| Compound | Symmetry | Theory | Result |
|---|---|---|---|
| Zn3CdS4 | Pm-3m, no. 221 | PBEsol | volume of the unit cell 135.7 Å³; number of formula units Z 1 |
| WMoIrCu | Pmm2, no. 25 | PBEsol | volume of the conventional unit cell 56.37 Å³; number of formula units Z 1 |
| Ge5Si4C | Imm2 | GFN1-xTB (tight binding) | unit cell volume 404.3 Å³; number of formula units Z 2 |
| CaOsSe3 | I4/mcm, no. 140 | MACE-MPA-0 (machine-learned potential) | conventional cell volume 443.4 Å³; number of formula units Z 4 |
| Pt3PdCoNiGe6 | Pm | HSE12s | cell volume (12 atoms) 175.2 Å³; volume per atom 14.60 Å³ |
| SrMg2NSb | P4/mmm, no. 123 | r²SCAN | unit cell volume 102.8 Å³; number of atoms in the cell 5; volume per atom 20.55 Å³ |
| Si2GeC | P-4m2, no. 115 | MS2 | unit cell volume (Z = 1) 60.32 Å³; volume per atom 15.08 Å³ |
| NaBaPbNbO6 | F-43m, no. 216 | MACE-MPA-0 (machine-learned potential) | unit-cell volume (Z = 4) 591.3 Å³ |
| CrB-type calcium monosilicide | Cmcm, no. 63 | PBEsol | volume of the conventional unit cell 185.0 Å³; number of formula units Z 4; volume per atom 23.13 Å³ |
| Nd5Hf3N8 | R-3m | r²SCAN | unit cell volume (hexagonal axes, 48 atoms) 702.7 Å³ |
| CuNi2Sn | P4/mmm, no. 123 | HSE06 | cell volume V (4 atoms) 52.11 Å³ |
| Ta2MnVPt4 | Cmmm, no. 65 | HISS | unit cell volume 245.5 Å³; number of atoms in the cell 16 |